First-principles data

HfTaPt4 (Pmmm) was studied in PET-OMat-S (machine-learned potential), where its unit-cell volume equals 101.2 Å³ and its number of atoms in the cell equals 6.

TmBi2O4Br (P4/mmm) was studied in r2SCAN, where its volume of the unit cell equals 136.7 Å³ and its number of atoms in the cell equals 8.